formula & symmetry & system & theory & remark & result \\
\hline
Ca2LaIr & Cmcm & - & r2SCAN+rVV10 & - & computed Eg^SOC 0.00 eV \\
GaAl2P3 & Cc & gallium vacancy & r2SCAN with HSE06 band edges & further charges may be stable & trap level Et − Ev (2-/3-) 1.77 eV; trap depth Ec − Et (2-/3-) 0.52 eV \\
glassy (TiO2)0.649(ZrO2)0.27(Al2O3)0.081 & - & - & r2SCAN+rVV10 & a learned potential made the glass & minimum thermal conductivity at room temperature (Cahill-Pohl model) 1.2 W/(m K); Cahill–Pohl κ_min(T → ∞) 1.5 W/(m K); longitudinal elastic wave speed 6.47 km/s; transverse sound velocity 3.44 km/s \\
Hf4TiN5 & I4/m & (110) facet, thickness t = 19.9 Å & PBEsol+DMFT & - & max. long-lived d moment (PM state) 0.188 μ_B; largest instantaneous d-shell moment m_inst 1.462 μ_B; quasiparticle mass renormalization 1.095 \\
B-tantalum pentoxide & C2/c & magnesium interstitial, under the most favorable growth conditions for the defect & r2SCAN with HSE06 band edges & further charges may be stable & defect formation energy E^f for a mid-gap Fermi level -2.33 eV \\
ScZrRuPt & F-43m & +2% biaxial strain in the (001) plane, other dimensions held & SOGGA & - & lowest zone-center optical phonon frequency (negative if imaginary) 101.8 cm-1 \\
FePd3Tl & Cmmm & - & r²SCAN & the magnetic order is undecided & total magnetic moment per atom 0.78 μB per atom \\
strontium aluminate (SrAl2O4) & P21 & - & r²SCAN & - & pressure coefficient of the highest-frequency mode 5.3 cm-1/GPa; −d ln ω_max/d ln V 0.50; minimum phonon Gruneisen parameter with a low-frequency cutoff of 50 cm-1 0.16; volumetric elastic modulus 85 GPa \\